Computed values

formula; space group; theory; result
Zn₂ZrTi; P4mm, No. 99; r²SCAN; "ρ 6.582 g cm⁻³; ⟨dNN⟩ 2.750 Å; lattice parameter along the a axis 2.978 Å; lattice parameter c 7.678 Å; average distance from the Zn site to its 12 nearest neighbors 2.826 Å"
Ti₄Pd; I4/mmm, No. 139; PBEsol; lowest zone-centre optic mode frequency (negative when imaginary) 126.9 cm⁻¹
Nb₄GaGeC₂; P6̄m2, No. 187; r²SCAN; mean imaginary dielectric constant ε₂ due to interband transitions at wavelengths of 800 to 2500 nm 38
Cs₂Ba₂Mg₇Ga₄F₂₄; Fd3̄m, No. 227; r²SCAN; "ρ 4.38 g cm⁻³; ΔE vs. competing phases 136 meV/atom; cohesive energy per atom 4.58 eV atom⁻¹"